Simulation summary

crystal, symmetry, theory, result
Sn2InAu2, P63/mmc, r²SCAN, unit cell volume (10 atoms) 238.6 Å³; volume per atom 23.86 Å³
TlKF3, Fm-3m, PET-OMAD-S (machine-learned potential), unit cell volume (40 atoms) 835.7 Å³
barium iron tantalate, P4/mmm, LAK, unit cell volume (Z = 1) 138.4 Å³
Pt5Ni6Mn, Cmmm, r²SCAN, unit cell volume 311.8 Å³; number of atoms in the cell 24
SnGe3Se8O24, R-3, r²SCAN+rVV10, unit cell volume (hexagonal axes) 1449 Å³; number of formula units Z 3
Ni5CuSb2, I4/mmm, PBEsol, unit cell volume (Z = 2) 203.3 Å³; volume per atom 12.70 Å³
Zn5STe4, R3m, PBEsol, unit cell volume (hexagonal axes) 806.5 Å³; number of formula units Z 3
In3Ga2As5, R3m, r²SCAN, unit cell volume (hexagonal axes) 786.1 Å³; number of formula units Z 3
bismuth iodide, P-3m1, PBE, unit cell volume (4 atoms) 177.0 Å³; volume per atom 44.25 Å³
GaZnMn2, I4/mmm, PBEsol, unit cell volume (16 atoms) 200.4 Å³
Ba2MgCu2, Immm, r²SCAN, unit cell volume 296.7 Å³; number of atoms in the cell 10; volume per atom 29.67 Å³
Ta2KTe4, C2/m, r²SCAN, unit cell volume (Z = 2) 423.8 Å³; volume per atom 30.27 Å³
Cu3LaAl2O6, C2/m, PBE+U, unit cell volume 304.3 Å³; number of formula units Z 2
Si3Ge, Fmm2, Tersoff (force field), unit cell volume (16 atoms) 350.9 Å³
AlGaInAsSb2, Cm, PBE, unit cell volume 716.6 Å³; number of formula units Z 4
Cs6OBr4, R-3c, r²SCAN, "unit cell volume (hexagonal axes, 66 atoms) 2871 Å³; volume per atom 43.50 Å³"
NiMo3W2, Pmmm, PBEsol, unit cell volume (Z = 1) 89.50 Å³
InAuLi2, F-43m, r²SCAN, unit cell volume 271.8 Å³; number of atoms in the cell 16
ordered Sr0.5Ca0.5I0.5Br1.5, P21, r²SCAN, unit cell volume 406.6 Å³; number of atoms in the cell 12
Al8Ni3RbO17, R3m, PBE+U, "unit cell volume (hexagonal axes, 87 atoms) 982.2 Å³; volume per atom 11.29 Å³"
RuSi2, Fm-3m, PET-OMat-S (machine-learned potential), unit cell volume 183.1 Å³; number of atoms in the cell 12
AlCu3, R-3m, MACE-MPA-0 (machine-learned potential), unit cell volume (hexagonal axes) 153.5 Å³; number of atoms in the cell 12; volume per atom 12.79 Å³
L12 La3In, Pm-3m, r²SCAN+rVV10, unit cell volume (Z = 1) 127.9 Å³; volume per atom 31.98 Å³
PtTb6CaI12, R-3, r²SCAN+rVV10, unit cell volume (hexagonal axes) 2230 Å³; number of atoms in the cell 60